- Ag2PbTiF8 (#10): r²SCAN with spin–orbit coupling electronic band gap at the r2SCAN+SOC level 1.93 eV
- Mg6NiAu5 (#65): r²SCAN C11 158 GPa, C12 37.5 GPa, C13 85.7 GPa, C22 151 GPa, C23 84.8 GPa, C33 108 GPa
- Ac6UO12 (#148): r²SCAN shifted to the HSE06 gap ordinary index no at 589 nm (E ⊥ c) 2.00, refractive index along the c axis at 589 nm 1.96
- Nd5Er9Pt6 (#8): r²SCAN shear modulus G 17 GPa, tensile modulus 46 GPa
- ordered Hg0.25Cd0.75S (#215): r²SCAN+rVV10 shear modulus G 15.3 GPa, tensile modulus 42.4 GPa, Poisson ratio (ν) 0.39, density ρ 5.49 g/cc, K 62.7 GPa, universal elastic anisotropy (AU) 1.5
- Fe3Ni (P4/mmm): r²SCAN formation enthalpy -0.02 eV per atom
- Nb3CSe3 (#11): r²SCAN N_4d(EF) of Nb in states/(eV·Nb atom) 0.60, N_2p(EF) of C in states/(eV·C atom) 0.054, N_4p(EF) of Se in states/(eV·Se atom) 0.15
- Pb2B2O5 (#1), conduction-band electrons: HSE06 with spin–orbit coupling largest ratio of power factor to scattering time at room temperature 5.7 ×10¹⁰ W/(m K² s), largest ratio of power factor to scattering time at 600 K 14 ×10¹⁰ W/(m K² s), largest ratio of power factor to scattering time at 900 K 19 ×10¹⁰ W/(m K² s)
- ScSeS (#2), holes: r²SCAN with spin–orbit coupling thermoelectric power (TEP) at room temperature with doping of 1e+18 per cubic centimetre 532 μV K⁻¹, thermoelectric power (TEP) at room temperature with doping of 1e+19 per cubic centimetre 336 μV K⁻¹, thermoelectric power (TEP) at room temperature with doping of 1e+20 per cubic centimetre 157 μV K⁻¹, thermoelectric power (TEP) at room temperature with doping of 1e+21 per cubic centimetre 44 μV K⁻¹
- NaInS2 (#166): r²SCAN bulk modulus K 53 GPa
- CeSbBr6 (#12): r²SCAN+rVV10 CBM effective mass 4.00 m_0
- La3Co2Sn7 (#65): r²SCAN, with independent particles film extinction coefficient at 193 nm 2.32, optical constant n of the film at a wavelength of 193 nm 1.15
- Cs2RbKV2O7 (#12): r²SCAN convex hull distance ΔE_hull 8 meV/atom, cohesive energy per atom 4.94 eV per atom, density ρ 3.86 g/cc
- FrRb2Au3P2 (#166): r²SCAN+rVV10 CBM effective mass 0.34 m_0
- (11-20) PdNiF6 surface (#148), 4.9 Å thin film: HISS E_vac − E_CBM 6.72 eV
- Rh2O3(II)-type Al2O3, F dopant on an O site, 4c site (0, 0.95, 0.25), most favorable growth conditions for this defect: r²SCAN with HSE06 band edges (remark: further charges may be stable) formation energy at the VBM for charge state +1 -3.77 eV
- La3As2Se (P-3m1): r²SCAN+rVV10 bare intraband plasma frequency ħω_p 3.56 eV, lowest bare plasma energy over all polarisations 3.28 eV, energy of the lowest plasmon mode 1.20 eV, transparency window width above the plasmon energy 0.54 eV, absorptance averaged over the solar spectrum in the opaque limit 64 %, visible light transmission (VLT) through a 10 nm film 52 %
- ordered Mg0.25Zn0.75O (#31), neutral Zn-site vacancy, Zn-rich growth, Wyckoff site 4b at x = 0.25, y = 0.33, z = 0.5: r²SCAN defect formation enthalpy ΔHf 6.47 eV
- Sr2AuGe3 (#69), Zn dopant on an Au site, 1 of 4 replaced: HSE near-Fermi-level density of states (DOS, window half-width ≈ 0.4 eV) 0.204 states/eV per atom
- La5Al2Ge (#140): r²SCAN formation enthalpy -0.49 eV per atom
- C6H8MnO4S2 (#18): r²SCAN+rVV10 convex hull distance ΔE_hull 157 meV/atom, cohesive energy per atom 4.66 eV per atom, density ρ 2.10 g/cc
- (101) MnCo surface (#123), slab: large: RPBE nitrogen adsorption energy calculated with the RPBE functional -1.03 eV, oxygen adsorption energy calculated with the RPBE functional -0.92 eV, difference in energy of adsorption (N minus O) at the GGA-RPBE level -0.112 eV
- Ag2BeSnS4 (#82), conduction-band electrons: r²SCAN with spin–orbit coupling largest ratio of power factor to scattering time at room temperature 1.8 ×10¹⁰ W/(m K² s), largest ratio of power factor to scattering time at 600 K 7.0 ×10¹⁰ W/(m K² s), largest ratio of power factor to scattering time at 900 K 13 ×10¹⁰ W/(m K² s)
- LaScGe (#139): r²SCAN largest atom-resolved magnetic moment 0.26 μB, magnetic polarization J 0.15 T, absolute value of the spin polarization at EF 61 %, energy of the lowest non-ferromagnetic order relative to the ferromagnetic state 8 meV per magnetic atom